Computed values

## kyawthuite (bismuth antimonate) (C2/c)
MACE-MPA-0 (machine-learned potential) results
unit cell volume: 335.4 Å³
number of atoms in the cell: 24
volume per atom: 13.98 Å³

## SrGeN2O8 (C2/m)
SOGGA11 results
unit cell volume (24 atoms): 289.6 Å³